Calculations on triclinic ordered SnPbSe0.25S0.25Te1.5 (space group P-1) with DFT (PBEsol) yield a formation enthalpy of -0.36 eV per atom.
Calculations on tetragonal Ta-Zr compound TaZr2 (space group I4/mmm) with HSE06 hybrid DFT (remark: doubtful: it includes the strain energy of another functional's geometry) yield a formation enthalpy of 0.16 eV per atom.
With r2SCAN meta-GGA, we obtain for tetragonal W-Ni-In compound WNi12In3 (space group P4/mmm) a formation enthalpy of -0.06 eV per atom.
With SevenNet-0 (machine-learned potential), we obtain for tetragonal In2HoO4Cl (space group P4/mmm) a formation enthalpy of -1.95 eV per atom.
Calculations on rhombohedral SrBiO3 (strontium bismuth oxide) (space group R-3) with r2SCAN meta-GGA yield a formation enthalpy of -1.90 eV per atom.
Calculations on Nd2GeI2 (space group P-3m1) with HSE06+D3 yield a formation enthalpy of -1.43 eV per atom.
Calculations on orthorhombic ordered CaRhAs0.5P0.5 (space group Pmc2_1) with r2SCAN meta-GGA yield a formation enthalpy of -1.06 eV per atom.
Calculations on NiMnFeS3 (space group P21/m) with r2SCAN+rVV10 yield a formation enthalpy of -0.57 eV per atom.
With r2SCAN meta-GGA, we obtain for Y3ONS2 (space group C2/m) a formation enthalpy of -2.69 eV per atom.
Calculations on Na2Fe3Cl8 (space group R-3) with r2SCAN+U yield a formation enthalpy of -1.48 eV per atom.
With DFT (PBEsol), we obtain for hexagonal Fe-Ni compound FeNi2 (space group P-62m) a formation enthalpy of 0.00 eV per atom.
Calculations on orthorhombic ordered CaPdAl2Si0.5Ge0.5 (space group Amm2) with r2SCAN meta-GGA yield a formation enthalpy of -0.73 eV per atom.